First-principles data

- PdIn<sub>32</sub>Sn<sub>8</sub>S<sub>31</sub> [R3]: HSEsol unit cell volume (hexagonal axes, 216 atoms) 5605 Å³
- HfNb<sub>5</sub>Au<sub>2</sub> [P-4m2]: r²SCAN+rVV10 unit cell volume (8 atoms) 143.7 Å³, volume per atom 17.97 Å³
- TaSnS<sub>2</sub>Se<sub>2</sub> [P3m1]: PBE+D3(BJ) unit cell volume (6 atoms) 128.7 Å³
- MgB<sub>2</sub>N<sub>2</sub> [R-3m]: r2SCAN unit cell volume (hexagonal axes, Z = 3) 108.3 Å³, volume per atom 7.220 Å³
- AgCuAl<sub>4</sub> [P4/mmm]: r2SCAN unit cell volume 104.8 Å³, number of atoms in the cell 6, volume per atom 17.47 Å³
- CuInS<sub>2</sub> (copper indium sulfide) [R3m]: vdW-DF2 unit cell volume (hexagonal axes) 287.8 Å³, number of atoms in the cell 12
- Ga<sub>3</sub>AlPBi<sub>2</sub>As [Pmm2]: BEEF-vdW unit cell volume 223.4 Å³, number of formula units Z 1
- Li2TaNbO6 [R3]: MACE-MPA-0 (machine-learned potential) unit cell volume (hexagonal axes) 350.7 Å³, number of formula units Z 3